Task: estimate the PBEsol+DMFT result for LaFeSi in P4/nmm, #129.
Answer: γ 9.306 mJ/(mol K²)

Q: What does r2SCAN+rVV10, harmonic, at constant volume give for GaSiS3 in P-31m?
A: The harmonic heat capacity C$_{V}$ at 298 K (r2SCAN) is 107.0 J/(mol K).

Task: estimate the r2SCAN result for Y4IrIn in F-43m.
Answer: molar heat capacity at constant volume at 50 K 69.6 J/(mol K), molar heat capacity at constant volume at 100 K 118.8 J/(mol K), molar heat capacity at constant volume at 200 K 141.0 J/(mol K), molar heat capacity at constant volume at 298 K 145.8 J/(mol K), molar heat capacity at constant volume at 600 K 148.8 J/(mol K) and molar heat capacity at constant volume at 1000 K 149.4 J/(mol K)

Q: What does r2SCAN give for Ba$_{3}$Au$_{2}$ in P$\bar{3}$m1, #164?
A: The ΔE$_{hull}$ is 13 meV/atom, the cohesive energy is 3.24 eV/atom, the density of states at the Fermi level is 0.64 per eV per atom, the unrenormalised electronic heat capacity coefficient is 7.50 mJ/(mol K²), the density ρ is 7.08 g/cm3 and the formation energy with SOC is -0.644 eV/atom.